Task: estimate the HSEsol result for Li5Te2Br (P3m1, no. 156).
Answer: conventional cell volume (Z = 1) 186.0 Å³

Task: estimate the HSE06+D3 result for AlSc2 (P63/mmc, no. 194).
Answer: conventional cell volume 121.0 Å³, number of atoms in the cell 6 and volume per atom 20.16 Å³

Q: What does GGA-PBEsol give for Y4SiPTe2 (Imma)?
A: The conventional cell volume is 821.9 Å³ and the number of formula units Z is 4.

Task: estimate the r2SCAN+rVV10 result for SnBaGe3O9 (P-6c2, no. 188).
Answer: conventional cell volume (Z = 2) 423.9 Å³ and volume per atom 15.14 Å³